Ag₂Cl₆Cu in P2₁/c; r²SCAN+U+rVV10; silver electric field gradient (Vzz) -2.40 ×10²¹ V/m²; asymmetry parameter η of the Ag EFG tensor 0.72; copper electric field gradient (Vzz) -12.9 ×10²¹ V/m²; asymmetry parameter η of the Cu EFG tensor 0.03; magnitude of the Cu quadrupole coupling constant 68.5 MHz; highest Cu NQR frequency 34.2 MHz
KNaTiBr6 in P312; r²SCAN+rVV10; bromine electric field gradient (Vzz) 20.7 ×10²¹ V/m²; asymmetry parameter η of the Br EFG tensor 0.09; magnitude of the Br quadrupole coupling constant 155 MHz; highest Br NQR frequency 77.4 MHz
MgScZr in P4/nmm; r²SCAN; scandium electric field gradient (Vzz) 0.44 ×10²¹ V/m²; asymmetry parameter η of the Sc EFG tensor 0.00; magnitude of the Sc quadrupole coupling constant 2.32 MHz; highest Sc NQR frequency 0.498 MHz; magnesium electric field gradient (Vzz) -0.04 ×10²¹ V/m²; asymmetry parameter η of the Mg EFG tensor 0.00
GeRh₅Sc₂ in Pbam; r²SCAN; scandium electric field gradient (Vzz) -0.59 ×10²¹ V/m²; asymmetry parameter η of the Sc EFG tensor 0.49; magnitude of the Sc quadrupole coupling constant 3.12 MHz; highest Sc NQR frequency 0.652 MHz; germanium electric field gradient (Vzz) -5.65 ×10²¹ V/m²; asymmetry parameter η of the Ge EFG tensor 0.84
MoIr2Pt in Ama2; r²SCAN; molybdenum electric field gradient (Vzz) -2.11 ×10²¹ V/m²; asymmetry parameter η of the Mo EFG tensor 0.35; magnitude of the Mo quadrupole coupling constant 1.12 MHz; highest Mo NQR frequency 0.329 MHz
C₃Lu₂Mo₂ in C2/m; r²SCAN; lutetium electric field gradient (Vzz) -15.3 ×10²¹ V/m²; asymmetry parameter η of the Lu EFG tensor 0.35; magnitude of the Lu quadrupole coupling constant 1295 MHz; highest Lu NQR frequency 274 MHz; molybdenum electric field gradient (Vzz) -10.2 ×10²¹ V/m²; asymmetry parameter η of the Mo EFG tensor 0.22
Ag₂InSr₂ in P4/mbm; r²SCAN; indium electric field gradient (Vzz) 6.71 ×10²¹ V/m²; asymmetry parameter η of the In EFG tensor 0.00; magnitude of the In quadrupole coupling constant 125 MHz; highest In NQR frequency 20.9 MHz
Ba3In2Al3 in P63/mmc; r²SCAN; indium electric field gradient (Vzz) -2.32 ×10²¹ V/m²; asymmetry parameter η of the In EFG tensor 0.00; magnitude of the In quadrupole coupling constant 43.3 MHz; highest In NQR frequency 7.21 MHz; aluminum electric field gradient (Vzz) 0.78 ×10²¹ V/m²; asymmetry parameter η of the Al EFG tensor 0.72
IKO₆Pb₂ in P2₁/c; r²SCAN; iodine electric field gradient (Vzz) -5.34 ×10²¹ V/m²; asymmetry parameter η of the I EFG tensor 0.91; magnitude of the I quadrupole coupling constant 88.8 MHz; highest I NQR frequency 23.8 MHz
LaPdBi2 in P4/nmm; r²SCAN+rVV10; lanthanum electric field gradient (Vzz) -2.73 ×10²¹ V/m²; asymmetry parameter η of the La EFG tensor 0.00; magnitude of the La quadrupole coupling constant 13.6 MHz; highest La NQR frequency 2.92 MHz; palladium electric field gradient (Vzz) 2.66 ×10²¹ V/m²; asymmetry parameter η of the Pd EFG tensor 0.00
Pd₉TiZn₂ in P4/mmm; r²SCAN; titanium electric field gradient (Vzz) -0.50 ×10²¹ V/m²; asymmetry parameter η of the Ti EFG tensor 0.00; magnitude of the Ti quadrupole coupling constant 2.98 MHz; highest Ti NQR frequency 0.639 MHz; zinc electric field gradient (Vzz) 0.36 ×10²¹ V/m²; asymmetry parameter η of the Zn EFG tensor 0.00
AgMgZn in Imma; r²SCAN; zinc electric field gradient (Vzz) -4.43 ×10²¹ V/m²; asymmetry parameter η of the Zn EFG tensor 0.02; magnitude of the Zn quadrupole coupling constant 13.1 MHz; highest Zn NQR frequency 3.92 MHz
TlInS₂ (thallium indium disulfide) in R3̄m; r²SCAN; sulfur electric field gradient (Vzz) -0.99 ×10²¹ V/m²; asymmetry parameter η of the S EFG tensor 0.00; magnitude of the S quadrupole coupling constant 1.67 MHz; highest S NQR frequency 0.833 MHz
CoTeI in Pmmn; r²SCAN+rVV10; cobalt electric field gradient (Vzz) -2.90 ×10²¹ V/m²; asymmetry parameter η of the Co EFG tensor 0.65; magnitude of the Co quadrupole coupling constant 29.4 MHz; highest Co NQR frequency 6.03 MHz; tellurium electric field gradient (Vzz) -16.7 ×10²¹ V/m²; asymmetry parameter η of the Te EFG tensor 0.95
C₃Fe₃Sc₂V₄ in C2/c; r²SCAN; scandium electric field gradient (Vzz) -1.04 ×10²¹ V/m²; asymmetry parameter η of the Sc EFG tensor 0.62; magnitude of the Sc quadrupole coupling constant 5.54 MHz; highest Sc NQR frequency 1.14 MHz
AsCaHNiO₅ in P2₁2₁2₁; r²SCAN+U; calcium electric field gradient (Vzz) -3.51 ×10²¹ V/m²; asymmetry parameter η of the Ca EFG tensor 0.19; magnitude of the Ca quadrupole coupling constant 3.46 MHz; highest Ca NQR frequency 0.739 MHz; nickel electric field gradient (Vzz) -9.79 ×10²¹ V/m²; asymmetry parameter η of the Ni EFG tensor 0.07